Calculated properties

OFR2 predicts that orthorhombic copper germanate (under +1.5% shear between [001] and [100]) (remark: doubtful: the run may have ended in a false, metastable or unconverged electronic or spin state) has a total magnetic moment per atom of 0.10 μ_B/atom. r2SCAN+U predicts that Sr4NiRu3O12 (Im-3m) has a total magnetic moment per atom of 0.00 μ_B/atom. BEEF-vdW predicts that FeCoRu2Ga4 (I4mm) has a total magnetic moment per atom of 0.23 μ_B/atom. r²SCAN predicts that TaFeGe (P4/nmm) has a total magnetic moment per atom of 0.00 μ_B/atom. SOGGA11 predicts that Fe6SbSi (P4/mmm) has a total magnetic moment per atom of 1.37 μ_B/atom. r²SCAN gives Li2BeSiO4 (I-4) a total magnetic moment per atom of 0.00 μ_B/atom. r2SCAN+rVV10 predicts that zirconium nitride bromide (ZrNBr) (R-3m) has a total magnetic moment per atom of 0.00 μ_B/atom. HSE predicts that MgBeSi2P4 (I-4) has a total magnetic moment per atom of 0.00 μ_B/atom.